Simulation summary

With PET-OMAD-S (machine-learned potential), we obtain for rhombohedral Pb7S3Se4 (R3m) a volume per atom of 27.2 Å³/atom.